Computed values

YSiF7 (P21)
functional: r²SCAN
highest polar longitudinal frequency: 849 cm-1

HfZr2Ni4Bi4 (I-42m)
functional: r²SCAN
highest polar longitudinal frequency: 236 cm-1

SrCo(PO4)2 (C2/m)
functional: r2SCAN+U and HSE06
highest polar longitudinal frequency: 1163 cm-1

GaNbO4 (C2/m)
functional: r²SCAN
highest polar longitudinal frequency: 1018 cm-1

Rb2AgBr3 (Pnma)
functional: r2SCAN and r2SCAN+rVV10
highest polar longitudinal frequency: 150 cm-1

Rb2NbF6 (P-3m1)
functional: r2SCAN and HSE06
highest polar longitudinal frequency: 607 cm-1

Ca2In2S5 (P-3m1)
functional: r2SCAN and r2SCAN+rVV10
highest polar longitudinal frequency: 421 cm-1

Ag4ZrSe4 (I-42m)
functional: r2SCAN and r2SCAN+rVV10
highest polar longitudinal frequency: 279 cm-1

trigonal NaLiSO4
functional: r²SCAN
highest polar longitudinal frequency: 1217 cm-1

Ca3AsCl3 (Pm-3m)
functional: r2SCAN and r2SCAN+rVV10
highest polar longitudinal frequency: 304 cm-1

Ba2MgP2 (Ibam)
functional: r2SCAN and r2SCAN+rVV10
highest polar longitudinal frequency: 343 cm-1

K2LaCl5 (Pnma)
functional: r2SCAN and r2SCAN+rVV10
highest polar longitudinal frequency: 260 cm-1

RbP4N7 (Pnma)
functional: r²SCAN
highest polar longitudinal frequency: 1366 cm-1

YCuW2O8 (P-1)
functional: r²SCAN
highest polar longitudinal frequency: 917 cm-1

FeP4O11 (P-1)
functional: r2SCAN+U and HSE06
highest polar longitudinal frequency: 1375 cm-1

BaBi(SeO3)2Cl (Cmc21)
functional: r²SCAN
highest polar longitudinal frequency: 826 cm-1

Ca2AlVO5 (Cm)
functional: r2SCAN+U and HSE06
highest polar longitudinal frequency: 901 cm-1

MgP4 (P2_1/c)
functional: r²SCAN
highest polar longitudinal frequency: 473 cm-1

Ca3Si2As4 (P21/c)
functional: r²SCAN
highest polar longitudinal frequency: 492 cm-1

Sc(NH3)Br3 (P-1)
functional: r2SCAN and r2SCAN+rVV10
highest polar longitudinal frequency: 3494 cm-1

ordered Hf0.875Ti0.125O2 (P1)
functional: r²SCAN
highest polar longitudinal frequency: 801 cm-1

chalcopyrite CuGaS2 (I-42d)
functional: r²SCAN
highest polar longitudinal frequency: 390 cm-1

Ba2NdSbO6 (R-3)
functional: r²SCAN
highest polar longitudinal frequency: 697 cm-1